Within LDA, hexagonal LuAuGe (space group P63mc) (-2% uniaxial strain along [1-100]) is found to have a mean density of states in a window of roughly ±0.2 eV centred on EF of 0.205 states/eV per atom.

tetragonal SrPd2Pb2 (space group P4/nmm) (on the lattice of SrPd2Sn2) was studied in HSE06, where its mean density of states in a window of roughly ±0.2 eV centred on EF equals 0.436 states/eV per atom.

tetragonal SrMg2Hg2 (space group I4/mmm) (+2.4% biaxial strain in the (100) plane, other dimensions held) was studied in r2SCAN, where its mean density of states in a window of roughly ±0.2 eV centred on EF equals 0.540 states/eV per atom, its strain energy equals 8.388 meV per atom and its half-trace of the in-plane stress tensor (compression negative) equals 1.996 GPa.

rhombohedral TaMoSi3C5 (space group R3m) was studied in vdW-DF2, where its mean density of states in a window of roughly ±0.2 eV centred on EF equals 0.394 states/eV per atom.

Within r2SCAN, tetragonal HfCdZn (space group P4/nmm) is found to have a mean density of states in a window of roughly ±0.2 eV centred on EF of 0.495 states/eV per atom, a direction-averaged Drude plasma frequency of 4.454 eV, a basal-plane Drude plasma energy ħω_p of 4.833 eV, a c-axis Drude plasma frequency of 3.578 eV, an orientation-averaged ρλ product of 15.19 10⁻¹⁶ Ω m² and a resistivity–mean free path product in the basal plane of 12.68 10⁻¹⁶ Ω m².

Within LDA, orthorhombic NbFeIrNi (space group Pmmm) (-4.5% biaxial strain in the (001) plane) is found to have a mean density of states in a window of roughly ±0.2 eV centred on EF of 0.856 states/eV per atom, a mean carrier speed at the Fermi energy of 3.157 10⁵ m/s, a spin polarisation near the Fermi level of -10.73 % and a maximum local spin moment of 0.966 μ_B.

hexagonal Sc3ZnAl3Ge2 (space group P-62m) was studied in r2SCAN, where its mean density of states in a window of roughly ±0.2 eV centred on EF equals 0.450 states/eV per atom.

Within PBEsol, hexagonal TaMoC2 (space group P-6m2) (+6.75% shear strain between [0001] and [11-20]) is found to have a mean density of states in a window of roughly ±0.2 eV centred on EF of 0.494 states/eV per atom, a mean carrier speed at the Fermi energy of 3.813 10⁵ m/s, a strain energy of 26.09 meV per atom and a shear stress τ of 11.11 GPa.